First-principles data

[DFT-PBEsol] Hf2WGa2 (space group P4/mbm): volume of the unit cell = 173.0 Å³, number of atoms in the cell = 10, volume per atom = 17.30 Å³
[DFT-r2SCAN] Ni3ZnSi2 (space group No. 191): volume of the unit cell = 77.16 Å³, number of formula units Z = 1, volume per atom = 12.86 Å³
[DFT-r2SCAN] ZrCu2 (space group No. 191): volume of the unit cell (Z = 1) = 45.39 Å³
[DFT-r2SCAN] La2Au7Al12 (space group No. 147): volume of the unit cell = 395.0 Å³, number of formula units Z = 1
[SevenNet-0 (machine-learned potential)] MgZnTe2 (space group P-4m2): volume of the unit cell = 127.6 Å³, number of atoms in the cell = 4
[DFT (LDA)] wurtzite gallium(III) nitride (space group No. 186): volume of the unit cell (Z = 2) = 44.89 Å³, volume per atom = 11.22 Å³
[DFT-PBEsol] Zr2Sn (space group P63/mmc): volume of the unit cell = 128.4 Å³, number of atoms in the cell = 6
[r²SCAN+rVV10] SrPdSnSb (space group No. 63): volume of the unit cell = 417.0 Å³, number of formula units Z = 4
[DFT-PBEsol] Ga4AlN2As3 (space group R3m): volume of the unit cell (hexagonal axes) = 529.4 Å³, number of atoms in the cell = 30, volume per atom = 17.65 Å³
[DFT-r2SCAN] CePmS3 (space group No. 62): volume of the unit cell = 477.4 Å³, number of formula units Z = 4, volume per atom = 23.87 Å³
[DFT-r2SCAN] KNi2As2 (space group No. 164): volume of the unit cell (Z = 1) = 101.1 Å³
[SevenNet-l3i5 (machine-learned potential)] Sr3CaZr4O12 (space group No. 111): volume of the unit cell = 284.0 Å³, number of formula units Z = 1
[SevenNet-l3i5 (machine-learned potential)] Eu2PI (space group R-3m): volume of the unit cell (hexagonal axes) = 389.7 Å³, number of formula units Z = 3
[DFT-r2SCAN] Lu2FeS4 (space group Fd-3m): volume of the unit cell = 1259 Å³, number of atoms in the cell = 56
[rev-vdW-DF2] Sb8Te3 (space group R-3m): volume of the unit cell (hexagonal axes, Z = 3) = 1053 Å³
[r²SCAN+D4] Ga3AlTeSe3 (space group No. 156): volume of the unit cell = 209.4 Å³, number of atoms in the cell = 8